HSE06 gives C₁₂H₁₂N₂O₂ (space group C2/c) a computed band gap Eg of 3.62 eV. r2SCAN+rVV10 predicts that K2UNp2S6 (space group C2/m) has a computed band gap Eg of 0.52 eV. HSEsol predicts that the (110) surface of Mg2ScZn (space group P4mm) (4.4 Å film) has a computed band gap Eg of 0.00 eV. LDA gives a sheet of SnPbSe2 (on the lattice of SnHgSe2) a computed band gap Eg of 0.29 eV. r2SCAN+U predicts that InCrUO₆ (space group P3̄1c) has a computed band gap Eg of 1.44 eV. HSE06 gives PmCoH₆ (space group R3̄m) (remark: 4f levels left out) a computed band gap Eg of 2.66 eV. HSE06 gives YbO(OH) (space group Pnma) a computed band gap Eg of 5.06 eV. LDA (VWN) gives Ge₂PtSe₂Te₂ (space group C2/m) a computed band gap Eg of 0.00 eV.